Simulation summary

When MgLaNi2Ga2 (C2/m) is calculated with vdW-DF3-opt2, the unit cell volume is 212.9 Å³, the number of atoms in the cell is 12 and the volume per atom is 17.74 Å³.
We ran HSE12 on lanthanum nickel carbide (La2NiC2) (I4/mmm) and found that its unit cell volume is 186.9 Å³ and its number of formula units Z is 2.
We ran r²SCAN on SiSn (P63mc) and found that its unit cell volume is 108.8 Å³, its number of formula units Z is 2 and its volume per atom is 27.21 Å³.
When BaMoAgP3 (C2221) is calculated with r²SCAN, the cell volume V (Z = 4) is 585.8 Å³.
When GeRu4Si3 (R3) is calculated with GGA-PBEsol, the cell volume V (hexagonal axes) is 316.8 Å³ and the number of formula units Z is 3.
We ran HSEsol on AlAsTe3 (C2/m) and found that its volume of the conventional unit cell is 551.2 Å³, its number of atoms in the cell is 20 and its volume per atom is 27.56 Å³.
When sodium niobium oxide (NaNb2O4) (Pbcm) is calculated with r²SCAN, the volume of the unit cell is 360.9 Å³ and the number of atoms in the cell is 28.
When As2MoTe2 (R-3m) is calculated with r2SCAN+rVV10, the cell volume V (hexagonal axes) is 770.7 Å³, the number of atoms in the cell is 30 and the volume per atom is 25.69 Å³.